DFT results

1. ZnIn2Ga2 (P4/mbm, tetragonal): r²SCAN density of states at the Fermi level 0.40 per eV per atom
2. C13H13AgN2O2S (P-1, triclinic): r²SCAN+rVV10 distance to the convex hull 230 meV per atom, E_coh 4.86 eV atom⁻¹, calculated density 1.92 g/cm^3
3. Ti5Ge3 (P63/mcm, hexagonal): PBEsol+DMFT at 600 K with a fixed double counting, paramagnetic DMFT gap in the paramagnetic phase 0.0 eV, mass enhancement m*/m from DFT+DMFT 1.25, DMFT electronic specific heat coefficient per formula unit 16.1 mJ/(mol K²), instantaneous local moment (DFT+DMFT) 1.649 μB, DMFT local moment m_loc on long timescales 0.19 μB; vs measured: band gap = 0 eV (metallic, no gap)
4. Ta4Mo (R-3m, rhombohedral): optB86b-vdW near-Fermi-level density of states (DOS, window half-width ≈ 0.2 eV) 1.063 states/eV per atom
5. Ba2Sn0.722Zr0.278O4 (I4/mmm, tetragonal), random substitutional alloy: HSE06 bandgap calculated with spin–orbit coupling (SOC) 4.72 eV, calculated direct band gap 5.04 eV
6. La3Ti2O7 (Fmmm, orthorhombic): r²SCAN+U La-5d N(EF) per eV per La atom 0.24, La-4f N(EF) per eV per La atom 0.16, Ti-3d N(EF) per eV per Ti atom 0.49, O-2p N(EF) per eV per O atom 0.014
7. Fe2AlSi (P4/mmm, tetragonal): r²SCAN reflectance dip wavelength 440 nm, reflectance at the dip minimum 41 %
8. La3NiPt (P21/m): r²SCAN resistivity × MFP, worst axis 37.5 ×10⁻¹⁶ Ω m², spin polarization of the current 7 %
9. SrGa2Te4 (I422, tetragonal): r²SCAN+rVV10 shifted to the HSE06 gap calculated absorption edge offset above Eg 1.32 eV, direct-transition absorption onset at α = 10 × 10⁴ cm⁻¹ 2.48 eV, direct absorption coefficient at 589 nm 0.37 per μm, η_max of an ideal 0.5 μm thick solar cell (direct transitions only) 7.1 %
10. Pd3Ge (Pnma): r²SCAN Pd 4d electron count per atom (filled states) 9.3, EF-referenced center of mass of the occupied Pd 4d partial DOS -3.03 eV, Ge 4s electron count per atom (filled states) 1.4, EF-referenced center of mass of the occupied Ge 4s partial DOS -9.58 eV, Ge 4p electron count per atom (filled states) 2.6, EF-referenced center of mass of the occupied Ge 4p partial DOS -4.57 eV
11. Nb2Te (P4/nmm, tetragonal): r²SCAN+rVV10 (remark: metallic, and in good metals electrons carry most of the heat) electronic part of the thermal conductivity (WF law, r2SCAN, 300 K) 4.1 W/(m K), K/G 2.02, longitudinal sound velocity vL 3.88 km s⁻¹, S-wave velocity VS 2.12 km s⁻¹, average acoustic velocity 2.36 km s⁻¹, Debye temperature θD 252 K, minimum lattice thermal conductivity 0.58 W/(m K)
12. C9H12BNO4 (P21, monoclinic): r²SCAN+rVV10 electric field gradient (EFG) Vzz at boron nuclei 3.01 ×10²¹ V/m², EFG asymmetry (B) 0.43, magnitude of the B quadrupole coupling constant 2.96 MHz, highest-frequency B NQR line 1.52 MHz, electric field gradient (EFG) Vzz at nitrogen nuclei 2.39 ×10²¹ V/m², EFG asymmetry (N) 0.38
13. hexagonal zirconium(10-11)/tetragonal potassium azide (001) interface: r²SCAN+rVV10 (remark: this method failed a lab check: work of separation) work of separation 3.04 J/m^2
14. LaMg2ZnP3 (P63/mmc, hexagonal): r²SCAN + spin-orbit coupling VB spin splitting 0.00 meV, valence-band spin-splitting coefficient α 0.00 eV Å, CB spin splitting 0.00 meV, linear spin-splitting coefficient of the conduction band 0.00 eV Å
15. BaSrAmHfO6 (P-1, triclinic): r²SCAN magnitude of the Sr quadrupole coupling constant 51.8 MHz, highest-frequency Sr NQR line 8.55 MHz
16. TiMnRhGe (F-43m, cubic), at 300 K: r²SCAN cubic-to-harmonic force ratio in percent at classical thermal displacements 11, 100 × τ_4ph⁻¹/τ_total⁻¹ for heat-carrying modes 7, coherence contribution to lattice thermal conductivity in percent 0.00
17. LiZnF4 (P21/c): HSE06 calculated direct band gap 1.82 eV
18. Y3Ni7Si4 (C2/m, monoclinic): r²SCAN unscreened plasma frequency 2.47 eV, rms Fermi velocity ⟨v_F²⟩^(1/2) 2.56 ×10⁵ m/s, interconnect figure of merit ρλ 22.5 ×10⁻¹⁶ Ω m², smallest principal plasma frequency 2.00 eV, Drude plasma energy (maximum over directions) 2.98 eV, product of bulk resistivity and mean free path (ρ0λ) along the optimal axis 14.4 ×10⁻¹⁶ Ω m²
19. K6Pd3Br4Cl8 (Amm2, orthorhombic): r²SCAN+rVV10 shifted to the HSE06 gap calculated absorption edge offset above Eg 1.12 eV, direct-transition absorption onset at α = 10 × 10⁴ cm⁻¹ 4.22 eV, direct absorption coefficient at 589 nm 0.00 per μm, η_max of an ideal 0.5 μm thick solar cell (direct transitions only) 1.1 %
20. Sr3Al3TaSi2O14 (P321, trigonal), electrons as charge carriers: r²SCAN + spin-orbit coupling (remark: The electrons are so heavy that they may hop rather than move in bands, which the calculation assumes) maximum power factor divided by relaxation time at 300 K 12 ×10¹⁰ W/(m K² s), maximum power factor divided by relaxation time at 600 K 9.9 ×10¹⁰ W/(m K² s), maximum power factor divided by relaxation time at 900 K 7.9 ×10¹⁰ W/(m K² s)
21. ScTeSe (Cmcm), (021) surface, ending in Se over Te: r²SCAN+rVV10 Se surface-atom displacement along the outward normal, referenced to the slab center -0.11 Å
22. SnPb3STeSe2 (Pmm2), +2% uniaxial strain along [100], other dimensions held: r²SCAN softest optical mode frequency at q = 0 (negative if unstable) -53.78 1/cm
23. Sc6RuPd5 (Cmmm): r²SCAN electric field gradient (EFG) Vzz at ruthenium nuclei 0.86 ×10²¹ V/m², EFG asymmetry (Ru) 0.21, magnitude of the Ru quadrupole coupling constant 9.58 MHz, highest-frequency Ru NQR line 2.85 MHz
24. (20-1)-oriented SrTi(PO4)2 surface (C2/c, monoclinic), top layer half a plane of SrO2, then 2 O, from the bulk band edges: HSE06 surface electron affinity (EA) 4.3 eV